Crystal & Space group & Theory & Remark & Result \\
\hline
nickel manganese molybdenum nitride NiMn3Mo2N6 & R-3m & r²SCAN & - & conventional cell volume (hexagonal axes, Z = 3) 342.7 Å³ \\
Pt2SiGe2 & Cm & GGA-PBEsol & - & conventional cell volume (Z = 4) 362.1 Å³; volume per atom 18.10 Å³ \\
C14 HfAl2 & - & r²SCAN+D4 & - & conventional cell volume (12 atoms) 203.6 Å³ \\
Se & C2221 & rev-vdW-DF2 & doubtful: it relaxed to a cell whose proportions differ from the given one's by over 8% & conventional cell volume (8 atoms) 229.9 Å³ \\